Calculated properties

Sc4Rh7Sb6 (Im-3m); DFT (r2SCAN); λ at the reflectance dip: 470 nm; reflectivity at the dip: 44 %
Nb6Ni16Ge7 (niobium nickel germanide) (Fm-3m); DFT (r2SCAN); ħω_p: 1.80 eV; root-mean-square Fermi velocity: 1.58 ×10⁵ m/s; ρλ: 26.8 ×10⁻¹⁶ Ω m²
CaIrO3-type Al2O3; DFT (r2SCAN); splitting of the top two valence bands: 0.65 eV
GdZnGa intermetallic (P63/mmc); DFT (r2SCAN); magnitude of e²qQ/h at the Zn site: 19.9 MHz; maximum zinc nuclear quadrupole resonance (NQR) frequency: 5.97 MHz; Ga-site Vzz: 5.21 ×10²¹ V/m²; asymmetry parameter of the electric field gradient at Ga: 0.00; magnitude of e²qQ/h at the Ga site: 21.5 MHz; maximum gallium nuclear quadrupole resonance (NQR) frequency: 10.8 MHz
Se54Ge33Te13 glass; DFT (r2SCAN) (remark: a learned potential made the glass); static relative permittivity: 10.671
Pd3Al intermetallic (I4/mcm); DFT (r2SCAN); formation energy: -0.64 eV/atom
Hg4BeSe5 (mercury beryllium selenide) (I-4); r2SCAN+rVV10 (remark: without LO-TO splitting); highest optical phonon frequency at Γ: 450 cm⁻¹
Mg3RhIn (Cmcm); DFT (r2SCAN); mean Mg Bader volume: 7.3 Å^3; mean Rh Bader volume: 41.9 Å^3; mean In Bader volume: 33.7 Å^3
InAsSe3 (Cmc21); r2SCAN+rVV10; In-site Vzz: 3.90 ×10²¹ V/m²; asymmetry parameter of the electric field gradient at In: 0.11; magnitude of e²qQ/h at the In site: 72.7 MHz; maximum indium nuclear quadrupole resonance (NQR) frequency: 12.1 MHz; As-site Vzz: -5.11 ×10²¹ V/m²; asymmetry parameter of the electric field gradient at As: 0.57
YMg3Cu3 intermetallic (P63/m); DFT (r2SCAN); hyperbolic window width: 0.00 eV; average interband dielectric loss factor ε″ over the 800–2500 nm band: 57
ZnGeO3 (Amm2); DFT (r2SCAN); rate of change of the band gap with pressure: 23.9 meV/GPa; calculated ∂Eg/∂(ln V): -2.09 eV; calculated rate of change of the minimum vertical gap with the natural logarithm of volume: -2.09 eV; bulk modulus of elasticity: 87.5 GPa
ordered In0.4Ga0.6Sb (Cm); PET-OMat-S (machine-learned potential); Debye temperature from elastic wave velocities: 212.6 K
SnP2S6 (R3), mobile electrons; HSE06 with spin–orbit coupling; S (900 K, doping 1e+18 cm⁻³): -671 μV/K; S (900 K, doping 1e+19 cm⁻³): -474 μV/K; S (900 K, doping 1e+20 cm⁻³): -288 μV/K; S (900 K, doping 1e+21 cm⁻³): -128 μV/K
Rb2KCu3As2 (rubidium potassium copper arsenide) (R-3m); DFT-PBEsol; bulk modulus B0: 25 GPa
Hf2Ru3Sb2 (R3m), at 300 K; DFT (r2SCAN); phonon thermal conductivity in the a direction inside one 100 nm grain: 6.7 W/mK; grain-interior phonon thermal conductivity parallel to b at 100 nm grain size: 6.7 W/mK; lattice thermal conductivity along the c axis within a single 100 nm grain: 5.8 W/mK
In2WO6 (indium tungsten oxide) (P-31m); HSE12+SOC; calculated energy band gap: 4.51 eV
RuIr7 intermetallic (Fm-3m); GFN1-xTB (tight binding); lowest ω_opt(Γ) (< 0 if imaginary): 86.53 cm⁻¹
AuInS (P21/c), Au vacancy; r2SCAN with HSE06 band edges; (+/-) defect level above the top of the valence band: 0.57 eV; (+/-) defect level below the bottom of the conduction band: 0.81 eV
Ca3Al2As4 (C2/c), electrons; HSE06 with spin–orbit coupling; S (600 K, doping 1e+18 cm⁻³): -625 μV/K; S (600 K, doping 1e+19 cm⁻³): -427 μV/K; S (600 K, doping 1e+20 cm⁻³): -239 μV/K; S (600 K, doping 1e+21 cm⁻³): -107 μV/K
Y2ZnMnO6 (yttrium zinc manganese oxide) (P21/c), absolute temperature 600 K; r2SCAN+U; frequency ω at which the normalized cumulative κL of 100 nm grains reaches 50%: 82 cm⁻¹; frequency ω at which the normalized cumulative κL of 100 nm grains reaches 90%: 284 cm⁻¹
CaPaTaS6 (calcium protactinium tantalum sulfide) (P-31c); r2SCAN+rVV10; ΔE_hull: 43 meV per atom; crystal binding energy relative to isolated atoms: 5.60 eV/atom; theoretical density: 4.84 g/cc; formation enthalpy with spin-orbit coupling: -1.622 eV/atom
NpFe2Si2 (I4/mmm); DFT (r2SCAN); elastic constant C11: 182 GPa; elastic constant C12: 75.5 GPa; elastic constant C13: 73.6 GPa; elastic constant C33: 160 GPa; elastic constant C44: 73.0 GPa; elastic constant C66: 89.1 GPa
Y2Ni15Ru2 intermetallic (R-3m); DFT (r2SCAN); Y local moment: -0.08 μ_B; Ru local moment: 1.01 μ_B
La2GeS5 (P21/c); DFT (r2SCAN); elastic constant C46: 1.4 GPa
Cu3Au-type MnNi3; optPBE-vdW; calculated energy band gap: 0.00 eV; vs lab value: band gap 0 eV (ordered fcc, metallic, no gap)
hafnium in palladium at 900 K; DFT (r2SCAN); grain boundary segregation free energy: 0.055 eV; ΔE_seg (deepest site): -0.177 eV; solute-induced volume change ΔV per solute atom: 3.911 Å^3
Sr2NiZn2As3 (strontium nickel zinc arsenide) (P63/mmc); DFT (r2SCAN); 3d orbital population per Ni atom (occupied states): 9.0; barycentre of the filled part of the Ni 3d band referenced to the Fermi energy: -1.25 eV; 3d orbital population per Zn atom (occupied states): 10; barycentre of the filled part of the Zn 3d band referenced to the Fermi energy: -7.16 eV; 4s orbital population per As atom (occupied states): 1.8; barycentre of the filled part of the As 4s band referenced to the Fermi energy: -10.83 eV
CsNaIn2I4 (cesium sodium indium iodide) (P2/m); r2SCAN+rVV10; Cs-site Vzz: -3.27 ×10²¹ V/m²; asymmetry parameter of the electric field gradient at Cs: 0.39; magnitude of e²qQ/h at the Cs site: 0.271 MHz; maximum cesium nuclear quadrupole resonance (NQR) frequency: 0.057 MHz; Na-site Vzz: -0.145 ×10²¹ V/m²; asymmetry parameter of the electric field gradient at Na: 0.65
K3La2YO6 (potassium lanthanum yttrium oxide) (C2/m); hybrid DFT (HSE06); calculated minimum direct energy gap: 5.31 eV; calculated band gap with SOC: 5.23 eV
CdHgZn2Te4 (cadmium mercury zinc telluride) (P-4m2); Stillinger-Weber (force field); isotropic shear modulus μ (Hill approximation): 18.24 GPa; E_Hill: 48.50 GPa; second-order elastic constant C11: 79.05 GPa; second-order elastic constant C12: 29.35 GPa; second-order elastic constant C13: 36.26 GPa; second-order elastic constant C33: 64.92 GPa
CH3EuO7S (P43); r2SCAN+rVV10; magnetic moment per atom: 0.46 μB/atom
Sc2GaAlTe6 (scandium gallium aluminum telluride) (Cm); DFT (r2SCAN); formation energy: -0.90 eV/atom